MnTiN2 (Pnma)
functional: DFT (r2SCAN)
worst-axis ρ0λ: 459 ×10⁻¹⁶ Ω m²

tetragonal CaFS2Sc (P4/nmm), at 300 kelvin
functional: DFT (r2SCAN)
upper cut-off frequency enclosing 50% of the integrated spectral thermal conductivity κ(ω): 96 cm-1
upper cut-off frequency enclosing 90% of the integrated spectral thermal conductivity κ(ω): 227 cm-1

Co21Ga2B6 (Fm-3m), (110) surface
functional: DFT (r2SCAN)
E_surf: 2.5 J/m²

Li2CdTiO4 (I-42m)
functional: HSE06 with spin-orbit coupling where it matters, averaged at 300 K, over all directions
HSE06 mean hole effective mass mh*: 2.32 m_0

perovskite Ti3AlC(100)/monoclinic Ga2O3(100) interface
functional: r²SCAN+rVV10
remark: this method failed a lab check: work of separation
ideal work of separation (W_sep): 2.31 J/m²

tetragonal ordered Mg0.25Zn0.75S (I-42m), hole carriers
functional: r²SCAN + SOC
highest power factor normalised by the relaxation time at 300 K: 18 ×10¹⁰ W/(m K² s)
highest power factor normalised by the relaxation time at 600 K: 53 ×10¹⁰ W/(m K² s)
highest power factor normalised by the relaxation time at 900 K: 87 ×10¹⁰ W/(m K² s)

tetragonal Ag2CuS4Sb (I-42m), conduction-band electrons
functional: HSE06 + SOC
Seebeck coefficient S at T = 300 K and doping concentration 1e+18 cm⁻³: -258 μV K⁻¹
Seebeck coefficient S at T = 300 K and doping concentration 1e+19 cm⁻³: -100 μV K⁻¹
Seebeck coefficient S at T = 300 K and doping concentration 1e+20 cm⁻³: -60 μV K⁻¹

orthorhombic Bi2CdEu2 (Cmc2_1)
functional: hybrid DFT (HSE06)
remark: doubtful: it relaxed to a cell whose proportions differ from the given one's by over 8%
enthalpy of formation: -0.9 eV per atom

Sc3Cu (Pnma)
functional: DFT (r2SCAN)
magnetic moment per atom: 0.0 Bohr magnetons per atom

NbNi2B2 (I4/mmm)
functional: DFT (r2SCAN)
imaginary part of the dielectric constant due to interband transitions at 3 eV: 12
imaginary part of the dielectric constant due to interband transitions at 5 eV: 9.6

triclinic C11H13N3O9Zn (P-1)
functional: r²SCAN+rVV10 shifted to the HSE06 gap
zero-frequency electronic refractive index: 1.69
high-frequency dielectric constant ε∞: 2.87
refractive index at 589 nm: 1.73
birefringence Δn at long wavelengths: 0.289
Δn(589 nm): 0.319
Abbe number: 28

pyrochlore yttrium pyrogermanate, vacant Ge site, growth conditions most conducive to defect formation
functional: r²SCAN with HSE06 band edges
defect formation energy of the +3 charge state for EF at the valence band edge: 3.45 eV
defect formation energy of the 0 charge state for EF at the valence band edge: 7.19 eV
defect formation energy of the -3 charge state for EF at the valence band edge: 14.23 eV
defect formation energy of the -4 charge state for EF at the valence band edge: 16.90 eV

YPtGe (P-6m2)
functional: DFT (r2SCAN)
real part of the dielectric function at 633 nm: -0.70
imaginary part of the dielectric function at 633 nm: 18

calcite-type chromium(III) borate
functional: DFT (r2SCAN)
enthalpy of formation: -2.5 eV per atom

triclinic ordered Hf0.75Ti0.25O2 (P-1)
functional: DFT (r2SCAN)
constant-volume specific heat capacity at 298 K: 0.314 kJ/(kg K)

monoclinic Ag2Cr2PdS6 (C2/m), neutral vacant S site, Wyckoff 8j, x = 0.14, y = 0.17, z = 0.32, sulfur-rich growth
functional: DFT (r2SCAN)
E_form: 1.7 eV

Fm-3m MgO(100) on P63mc InN(11-20)
functional: hybrid DFT (HSE06)
remark: this method missed its lab check
valence band step from InN to MgO: -0.72 eV
conduction band step from InN to MgO: 5.29 eV
experimental value: the interface of MgO with InN: valence band offset 1.59 eV (in size, MgO(111) on InN, photoemission), conduction band offset 5.54 eV (in size, MgO(111) on InN, photoemission)

CCuNb2 MAX phase
functional: DFT (r2SCAN)
enthalpy of formation: -0.3 eV per atom

triclinic Br10PdY6 (P-1)
functional: r²SCAN+rVV10
square root of the a-axis mean-square displacement of Br at 298 K: 0.148 Å
u_rms(Br) along b at 298 K: 0.146 Å
r.m.s. amplitude of thermal vibration of Br along the c-axis at T = 298 K: 0.145 Å

tetragonal Ni2VZn3 (P4/mmm)
functional: SevenNet-l3i5 (machine-learned potential)
average volume per atom: 13 Å3/atom

monoclinic uranyl selenite (P2_1/m)
functional: r²SCAN+rVV10
occupation n_2p per O atom: 4.6
centre of gravity of the occupied O 2p states with respect to the top of the valence band: -2.49 eV

trigonal O6Pa2Th (P-3m1)
functional: DFT (r2SCAN)
small-sphere absorption in water over the 400–700 nm range: 6.0 μm²/μm³
small-sphere absorption in water over the 700–1350 nm range: 19 μm²/μm³

rhombohedral Ba4O6Pd (R-3c)
functional: DFT (r2SCAN)
shear modulus of elasticity: 39.6 GPa
elastic modulus: 103 GPa
Poisson's ratio: 0.30
ρ: 6.51 g/cm^3
bulk modulus B: 84.1 GPa
universal anisotropy index A^U: 0.15

LaYCo4P4 (P4/mmm)
functional: DFT (r2SCAN)
electric field gradient Vzz at Co: -2.03 ×10²¹ V/m²
ηQ(Co): 0.57
magnitude of the Co quadrupole coupling constant: 20.7 MHz
highest ν_NQR(Co): 4.28 MHz

α-gallium orthophosphate
functional: DFT (r2SCAN)
occupation n_2p per O atom: 5.0
centre of gravity of the occupied O 2p states with respect to the top of the valence band: -2.43 eV

tetragonal ordered Mg0.25Hg0.5Cd0.25S (I-42m), at 300 kelvin
functional: r²SCAN+rVV10
upper cut-off frequency enclosing 50% of the integrated spectral thermal conductivity κ(ω): 36 cm-1
upper cut-off frequency enclosing 90% of the integrated spectral thermal conductivity κ(ω): 90 cm-1

monoclinic niobia (C2)
functional: GW (G0W0 from r²SCAN)
computed smallest direct band-gap energy Eg,dir: 3.74 eV
QP weight at the VBM: 0.75
QP weight at the CBM: 0.78
computed band gap in the presence of spin-orbit coupling: 3.18 eV
computed minimum direct band gap with spin-orbit coupling: 3.74 eV
experimental value: Nb2O5 (orthorhombic, Pbam): band gap 3.5 eV; Nb2O5 (phase not stated): band gap 3.4 eV (approximate)

hexagonal As4MgRh6 (P-6m2)
functional: DFT (r2SCAN)
root mean square electron velocity on the Fermi surface: 0.33 ×10⁶ m/s
ω_log: 15 meV
ħω̄_2: 17 meV
electron-phonon coupling constant λ times mean square phonon energy: 140 meV²
λ-weighted median phonon energy: 15 meV
maximum phonon energy: 36 meV

monoclinic scandium sesquisulfide (C2/m)
functional: DFT (r2SCAN)
vib. free energy (50 K): 42 meV per atom
vib. free energy (100 K): 41 meV per atom
vib. free energy (200 K): 28 meV per atom
vib. free energy (298 K): 6 meV per atom
vib. free energy (600 K): -102 meV per atom
vib. free energy (1000 K): -305 meV per atom

orthorhombic Ag2CaSe4Si (I222), vacant Ag site
functional: hybrid DFT (HSE06)
acceptor ionization energy (0/1−): 0.02 eV
charge-state transition level (0/1−) under the CBM: 0.78 eV

La3YRu8P8 (P4/mmm)
functional: DFT (r2SCAN)
colour parameter L*: 72
a* coordinate in CIELAB color space: -1
CIELAB yellow-blue coordinate b*: -2
CIELAB chroma: 3

half-Heusler HfIrSb (F-43m), holes
functional: r²SCAN + SOC
Seebeck coefficient S at T = 600 K and doping concentration 1e+18 cm⁻³: 592 μV K⁻¹
Seebeck coefficient S at T = 600 K and doping concentration 1e+19 cm⁻³: 395 μV K⁻¹
Seebeck coefficient S at T = 600 K and doping concentration 1e+20 cm⁻³: 210 μV K⁻¹
Seebeck coefficient S at T = 600 K and doping concentration 1e+21 cm⁻³: 87 μV K⁻¹